First-principles data

Within HSE06 with spin–orbit coupling, conduction electrons in Ca(N3)2 (space group Fddd, No. 70) is found to have a Seebeck coefficient at 900 K and a carrier concentration of 1e+18 cm⁻³ of -653 μV/K, a Seebeck coefficient at 900 K and a carrier concentration of 1e+19 cm⁻³ of -455 μV/K, a Seebeck coefficient at 900 K and a carrier concentration of 1e+20 cm⁻³ of -265 μV/K and a Seebeck coefficient at 900 K and a carrier concentration of 1e+21 cm⁻³ of -120 μV/K.

Within rigid-ion Morse (force field), β-Al2TiO5 (ε_biax = +1.2% in the (001) plane) (remark: doubtful: it relaxed to a cell whose proportions differ from the given one's by over 8%) is found to have a volume of 10 Å^3/atom.

Within DFT (r2SCAN), Zr2TiN3 (space group I4/mmm, No. 139) is found to have a ħω_p (intraband, unscreened) of 7.08 eV, a lowest unscreened intraband plasma energy over electric-field directions of 4.77 eV, a first (lowest) plasmon energy of 3.07 eV, a width of the transparency window above the plasmon of 0.00 eV, a plasmonic quality factor −ε1/ε2 at 633 nm of 3.5 and a fraction of incident sunlight absorbed by an opaque specimen of 21 %.

Electrons in ZnGeAsP (space group Cc) was studied in r²SCAN with spin–orbit coupling, where its Seebeck coefficient at 300 K and a carrier concentration of 1e+18 cm⁻³ equals -424 μV/K, its Seebeck coefficient at 300 K and a carrier concentration of 1e+19 cm⁻³ equals -243 μV/K, its Seebeck coefficient at 300 K and a carrier concentration of 1e+20 cm⁻³ equals -113 μV/K and its Seebeck coefficient at 300 K and a carrier concentration of 1e+21 cm⁻³ equals -48 μV/K.

Pb3SbBr3 (space group P2_1/m, No. 11) was studied in r²SCAN+rVV10, where its energy above hull (E_hull) equals 29 meV/atom, its energy of cohesion equals 3.04 eV/atom, its density equals 6.68 g/cm³ and its ΔEf with SOC equals -0.593 eV/atom.

Fm-3m CaTe(100) on Fm-3m PbSe(100) was studied in r²SCAN+rVV10, where its work of separation equals 0.83 J m-2 and its shortest distance across the interface equals 3.00 Å.

TmInSnBr6 (space group P312, No. 149) was studied in r²SCAN+rVV10 shifted to the HSE06 gap, where its n(E ⊥ c) at 589 nm equals 2.23 and its refractive index for 589 nm light polarised parallel to the c-axis equals 2.17.

Within r²SCAN with HSE06 band edges, a hydrogen interstitial in YMoB4 (space group Pbam, No. 55) (in the growth limit that most favours this defect) is found to have a defect formation enthalpy with the Fermi energy at midgap of 1.47 eV.